DFT results

Task: estimate the BEEF-vdW result for CoFeNi5Pd4 in Cm ((001) plane strained biaxially by +3%).
Answer: density of states within about 0.4 eV of the Fermi energy 1.121 states/eV per atom, spin polarization near the Fermi level -64.42 % and maximum local spin moment 2.957 μB

Q: What does LDA give for S8Ta5 in C2/m (under an applied pressure of 3 GPa)?
A: The density of states within about 0.4 eV of the Fermi energy is 0.355 states/eV per atom.

Task: estimate the vdW-DF3-opt1 result for a nitrogen atom occupying an oxygen lattice site (next to 1 Cu) in Ba2CuO3 in Immm (with 6.67% nitrogen).
Answer: density of states within about 0.4 eV of the Fermi energy 0.226 states/eV per atom

Q: What does MGGAC give for La substituting for Ba (next to 3 O) in Ba6IrO2 in C2/m (1 in 18)?
A: The density of states within about 0.4 eV of the Fermi energy is 0.687 states/eV per atom.